[r2SCAN] V6RhAl [Pm-3]: Vzz at the V nucleus = -2.29 ×10²¹ V/m², vanadium electric field gradient (EFG) asymmetry parameter = 0.90, modulus of the vanadium nuclear quadrupole coupling e²Qq/h = 2.88 MHz, highest V NQR frequency = 0.564 MHz, Vzz at the Rh nucleus = 0.00 ×10²¹ V/m², Vzz at the Al nucleus = 0.00 ×10²¹ V/m²
[r2SCAN+rVV10] CsCeMnTe3 [Cmcm]: nearest-neighbour bond length d(Mn–Te) = 2.70 Å, nearest-neighbour bond length d(Ce–Te) = 3.18 Å, nearest-neighbour bond length d(Cs–Te) = 3.82 Å
[r2SCAN+rVV10 shifted to the HSE06 gap] chalcopyrite-ordered In0.5Ga0.5As: long-wavelength index of refraction = 3.36, clamped-ion dielectric permittivity ε(∞) = 11.3, refractive index at a wavelength of 589 nm = 3.83, optical birefringence (λ → ∞) = 0.017, birefringence at 589 nm = 0.021, lowest photon energy with direct absorption coefficient α_dir ≥ 1 μm⁻¹ = 0.93 eV
[r2SCAN] ZnHfO3 [R-3]: CBM effective mass = 0.42 m_e